Computed values

With r²SCAN+rVV10 shifted to the HSE06 gap, we obtain for triclinic K4GeSiSe6 (P1, triclinic) a n(589 nm) at 15° from the a axis of 2.10, a 589 nm refractive index along an indicatrix axis inclined at 32° to b of 2.23 and a principal refractive index at 589 nm (axis inclined 31° to c) of 2.23. Calculations on CeThTiN4 (Cmcm) with r²SCAN shifted to the HSE06 gap yield an index of refraction along a at a wavelength of 589 nm of 3.62, a real part of the refractive index for E ∥ b at 589 nm of 4.30 and a refractive index along the c axis at 589 nm of 3.45. Calculations on monoclinic americium diiodide (P2_1/c, monoclinic) with r²SCAN+rVV10 shifted to the HSE06 gap yield a principal refractive index at 589 nm (axis inclined 19° to c) of 2.36, a n(589 nm) at 11° from the a axis of 2.41 and a real part of the refractive index for E ∥ b at 589 nm of 2.43. Calculations on monoclinic Ca2ScMoO6 (C2/m, monoclinic) with r²SCAN+U shifted to the HSE06 gap yield a principal refractive index at 589 nm (axis inclined 37° to c) of 2.29, a 589 nm refractive index along an indicatrix axis inclined at 29° to b of 2.29 and a n(589 nm) at 12° from the a axis of 2.38. Calculations on monoclinic C18H12Br2 (P2_1/c, monoclinic) with r²SCAN+rVV10 shifted to the HSE06 gap yield a principal refractive index at 589 nm (axis inclined 5° to c) of 2.08, a real part of the refractive index for E ∥ b at 589 nm of 2.51 and a n(589 nm) nearly ⊥ bc of 2.51. With r²SCAN shifted to the HSE06 gap, we obtain for rhombohedral yttrium cyanamide (R-3c, rhombohedral) a refractive index for 589 nm light polarised normal to the c axis of 1.71 and a refractive index along the c axis at 589 nm of 2.33. With r²SCAN shifted to the HSE06 gap, we obtain for TaO(PO4) (P4/n) a refractive index for 589 nm light polarised normal to the c axis of 1.87 and a refractive index along the c axis at 589 nm of 1.99. With r²SCAN shifted to the HSE06 gap, we obtain for monoclinic Sr2AcSbO6 (P2_1/c, monoclinic) an index of refraction at 589 nm almost perpendicular to the ab-plane of 1.89, a real part of the refractive index for E ∥ b at 589 nm of 1.91 and a n(589 nm) at 6° from the a axis of 1.91. With r²SCAN+U shifted to the HSE06 gap, we obtain for RbFe(SeO4)2 (P321) a refractive index for 589 nm light polarised normal to the c axis of 1.78 and a refractive index along the c axis at 589 nm of 1.81. With r²SCAN shifted to the HSE06 gap, we obtain for monoclinic TeSe3O9 (Cc, monoclinic) a n(589 nm) at 4° from the a axis of 2.01, a real part of the refractive index for E ∥ b at 589 nm of 2.08 and an index of refraction at 589 nm almost perpendicular to the ab-plane of 2.09. With r²SCAN shifted to the HSE06 gap, we obtain for rhombohedral lanthanum(III) oxide (R-3, rhombohedral) a refractive index for 589 nm light polarised normal to the c axis of 2.00 and a refractive index along the c axis at 589 nm of 1.94. In experiments on La2O3 (phase not stated), the refractive index is 1.88 (at 525 nm, approximate, for 500-550 nm). Calculations on tetragonal Ca2GeB2O7 (P-42_1m, tetragonal) with r²SCAN shifted to the HSE06 gap yield a refractive index for 589 nm light polarised normal to the c axis of 1.75 and a refractive index along the c axis at 589 nm of 1.74. Calculations on monoclinic C10H12N6O (C2/c, monoclinic) with r²SCAN+rVV10 shifted to the HSE06 gap yield a principal refractive index at 589 nm (axis inclined 8° to c) of 1.51, a real part of the refractive index for E ∥ b at 589 nm of 1.97 and a n(589 nm) nearly ⊥ bc of 2.19. With r²SCAN+rVV10 shifted to the HSE06 gap, we obtain for monoclinic C8H20N2O2S (C2/c, monoclinic) a real part of the refractive index for E ∥ b at 589 nm of 1.57, a n(589 nm) at 45° from the a axis of 1.57 and a principal refractive index at 589 nm (axis inclined 35° to c) of 1.58. With r²SCAN+rVV10 shifted to the HSE06 gap, we obtain for monoclinic K2SrNpS4 (P2/m, monoclinic) a principal refractive index at 589 nm (axis inclined 37° to c) of 2.04, a n(589 nm) at 19° from the a axis of 2.25 and a real part of the refractive index for E ∥ b at 589 nm of 2.25. Calculations on trigonal Ba3MgPu2O9 (P-3m1, trigonal) with r²SCAN shifted to the HSE06 gap yield a refractive index for 589 nm light polarised normal to the c axis of 2.13 and a refractive index along the c axis at 589 nm of 2.18.